First-principles data

[r²SCAN with HSE06 band edges] Ba2AlNbO6 (Fm-3m, #225), Mg_Al center, in the growth that favours it most (remark: further charges may be stable): formation energy with Fermi level at valence band top (charge -1) = 2.24 eV
[r²SCAN with HSE06 band edges] ordered Ga0.25Al0.75N (P-43m, #215), Si_Al center, in the growth that favours it most: formation energy with Fermi level at valence band top (charge +1) = -2.81 eV, formation energy with Fermi level at valence band top (charge 0) = 1.73 eV